Calculated properties

compound  symmetry  functional  result
BeBrCl  Ima2, orthorhombic  r²SCAN+rVV10  conventional cell volume 290.0 Å³; number of formula units Z 4; volume per atom 24.17 Å³
CaCuSn3  Cmmm, orthorhombic  r²SCAN  conventional cell volume 499.6 Å³; number of atoms in the cell 20; volume per atom 24.98 Å³
corundum-type Mg4Ta2O9  P-3c1  GGA-PBEsol  conventional cell volume (30 atoms) 323.0 Å³; volume per atom 10.77 Å³
Sc4Be3Ge4  Pmm2, orthorhombic  r²SCAN  conventional cell volume (Z = 1) 181.7 Å³
ordered Sc0.8In0.2N  R-3m, rhombohedral  BLYP  conventional cell volume (hexagonal axes) 367.5 Å³; number of atoms in the cell 30
YTiO3  R3c, rhombohedral  HSEsol  conventional cell volume (hexagonal axes, 30 atoms) 347.8 Å³; volume per atom 11.59 Å³
Ba2TaZrO6  P4/mmm, tetragonal  MACE-MPA-0 (machine-learned potential)  conventional cell volume 147.7 Å³; number of atoms in the cell 10; volume per atom 14.77 Å³
FeTiSiO5  Cc  r²SCAN+U  conventional cell volume (Z = 4) 366.4 Å³; volume per atom 11.45 Å³
Cu3In  Fm-3m  mBEEF  conventional cell volume 220.4 Å³; number of atoms in the cell 16
TlIn7P8  Fmm2, orthorhombic  r²SCAN+rVV10  conventional cell volume 1644 Å³; number of formula units Z 4
ordered VI0.5Br1.5  Pc, monoclinic  r²SCAN  conventional cell volume (12 atoms) 319.1 Å³
Lu2Mg  P63/mmc, hexagonal  SevenNet-0 (machine-learned potential)  conventional cell volume (6 atoms) 164.9 Å³